Calculated properties

1. YFe₂CmO₆ in Pmc2₁, No. 26: r²SCAN+U hole eff. mass (a direction) 3.1 m₀, hole effective mass along the b axis 6.1 m₀, hole effective mass along the c axis 13 m₀
2. Fe₂Te₄O₁₁ in P2₁/c, No. 14: r²SCAN+U hole effective mass along the b axis 1.1 m₀
3. Ac₂HgPuO₈ in P2/m, No. 10: r2SCAN meta-GGA valence-band hole effective mass at an angle of 10° to the reciprocal axis c* 2.5 m₀, m_h at 10° to [100] 5.5 m₀, hole effective mass along the b axis 16 m₀
4. Cs₂CoU₃O₁₂ in R-3m, No. 166: r²SCAN+U effective hole mass parallel to the ab plane 8.8 m₀, hole effective mass along the c axis 1.1 m₀